compound, symmetry, system, functional, remark, result
Mo2S3 on 3C-SiC(001), -, -, r2SCAN with HSE06 band edges, this method failed its lab check, barrier height ΦBn -0.08 eV; barrier height ΦBp 2.30 eV
half-Heusler ScPdSb, -, V_Sb defect, r2SCAN with HSE06 band edges, further charges may be stable, (+/0) donor level above the valence band 0.11 eV; (+/0) donor level below the conduction band 0.36 eV
F5 Fe1 Sr1, P2_1/c, -, r2SCAN+U shifted to the HSE06 gap, -, static refractive index n(0) 1.47; high-frequency dielectric constant 2.16; 589 nm refractive index 1.48; birefringence in the long-wavelength limit 0.018; 589 nm birefringence 0.019; V-number 49
Ca2 Mg2 Zn1, C2/c, -, r2SCAN meta-GGA, -, mean atoms-in-molecules (AIM) basin volume for Ca 17.8 Å3; mean atoms-in-molecules (AIM) basin volume for Mg 25.9 Å3; mean atoms-in-molecules (AIM) basin volume for Zn 49.8 Å3
Bi6 O12 W1, R-3, -, r2SCAN meta-GGA, -, hole effective mass (harmonic mean over directions) 1.054 m_0
Fr1 Hg1 Se3 Tm1, Cmcm, -, r2SCAN+rVV10, -, enthalpy of formation -1.4 eV per atom
RhTaO4, I41md, -, GW (G0W0 from r2SCAN), -, calculated smallest valence-to-conduction band separation at the same k-point 2.29 eV; quasiparticle weight at the valence band maximum 0.72; quasi-particle pole strength at the conduction band bottom 0.75; calculated Eg (with SOC) 2.23 eV; calculated minimum direct band gap with spin-orbit coupling 2.27 eV
Pd21 Si6 Y2, Fm-3m, -, r2SCAN meta-GGA, -, density of states at the Fermi level 0.47 per eV per atom
Ag2CdSiSe3S, Cm, -, r2SCAN+rVV10, -, me* 0.16 m_0
eta-manganese(II) nitride, -, -, r2SCAN meta-GGA, -, modulus of rigidity (G) 93.0 GPa; modulus of elasticity 228 GPa; transverse contraction ratio 0.23; calculated density 6.05 g/cm^3; modulus of hydrostatic compression 137 GPa; universal anisotropic index 0.42
CH4N2O, Pnma, -, r2SCAN+D3(BJ), -, hole effective mass (harmonic mean over directions) 2.912 m_0
Heusler Fe2TiGa, -, (311) slab, r2SCAN meta-GGA, -, E_vac − EF 3.8 eV